Calculated properties

- Fe3Co4Ge2 (P-3m1): r2SCAN elastic constant C11 335 GPa, elastic constant C12 120 GPa, elastic constant C13 87.1 GPa, elastic constant C33 349 GPa, elastic constant C44 78.4 GPa, elastic constant C14 -34.3 GPa
- Al3Pd4Mn (R-3m): r2SCAN elastic constant C11 255 GPa, elastic constant C12 126 GPa, elastic constant C13 103 GPa, elastic constant C33 274 GPa, elastic constant C44 46.6 GPa, elastic constant C14 -29.9 GPa
- Zr4AuGa (P4/mcc): r2SCAN elastic constant C11 164 GPa, elastic constant C12 112 GPa, elastic constant C13 92.3 GPa, elastic constant C33 152 GPa, elastic constant C44 55.8 GPa, elastic constant C66 17.6 GPa
- C12H12Cl3N2Sb (P-1): r²SCAN+rVV10 elastic constant C24 0.9 GPa, elastic constant C25 -1.1 GPa, elastic constant C26 16.1 GPa, elastic constant C34 0.1 GPa, elastic constant C35 -0.2 GPa, elastic constant C36 -3.7 GPa
- GaZn2Mg6 (Immm): r2SCAN elastic constant C44 13.0 GPa, elastic constant C55 20.0 GPa, elastic constant C66 28.4 GPa
- Co4GdB (P6/mmm): r2SCAN elastic constant C11 242 GPa, elastic constant C12 114 GPa, elastic constant C13 106 GPa, elastic constant C33 305 GPa, elastic constant C44 76.7 GPa
- Ba2PtP2 (C2/m): r²SCAN+rVV10 elastic constant C11 103 GPa, elastic constant C12 35.3 GPa, elastic constant C13 44.0 GPa, elastic constant C22 122 GPa, elastic constant C23 37.6 GPa, elastic constant C33 97.5 GPa
- TaCrPdO6 (P42nm): r²SCAN+U elastic constant C11 285 GPa, elastic constant C12 220 GPa, elastic constant C13 167 GPa, elastic constant C33 445 GPa, elastic constant C44 113 GPa, elastic constant C66 226 GPa
- NiBa2F6 (P-3m1): r²SCAN+U elastic constant C11 133 GPa, elastic constant C12 52.6 GPa, elastic constant C13 58.5 GPa, elastic constant C33 124 GPa, elastic constant C44 38.3 GPa, elastic constant C14 -4.6 GPa
- In2ZnTe3S (P1): r²SCAN+rVV10 elastic constant C44 25.0 GPa, elastic constant C55 24.6 GPa, elastic constant C66 27.9 GPa, elastic constant C14 0.3 GPa, elastic constant C15 5.2 GPa, elastic constant C16 -5.4 GPa
- Ca2ZrVO6 (C2/m): r²SCAN+U elastic constant C11 305 GPa, elastic constant C12 90.5 GPa, elastic constant C13 138 GPa, elastic constant C22 293 GPa, elastic constant C23 117 GPa, elastic constant C33 314 GPa
- InRb2Cs3Br6 (C2/m): r²SCAN+rVV10 elastic constant C46 -3.5 GPa